Calculated properties

Ba$_3$Lu$_4$O$_9$ [R3] was studied in r2SCAN+rVV10, where its frequency of the lowest-lying optic mode at the zone centre equals 36 cm^-1 and its highest Γ-point phonon frequency including LO–TO splitting equals 697 cm^-1. Within r2SCAN+rVV10, TiW$_2$O$_8$ [P-3m1] is found to have a frequency of the lowest-lying optic mode at the zone centre of -12 cm^-1, a highest Γ-point phonon frequency including LO–TO splitting of 1064 cm^-1 and a cross-plane static permittivity ε$_s$ of 7.07. Within r2SCAN meta-GGA, La$_3$CS$_2$ [C2/m] is found to have a frequency of the lowest-lying optic mode at the zone centre of 86 cm^-1 and a maximum zone-center phonon frequency without the nonanalytic correction of 354 cm^-1.